DFT results

According to HSE06, MnAlTe (F-43m, No. 216) (remark: not the ground state) has a mean atomic volume of 25.1 Å^3/atom.
At the r2SCAN level, Ca2Rh3Sn5 (Cmc21, No. 36) shows a mean atomic volume of 21.2 Å^3/atom.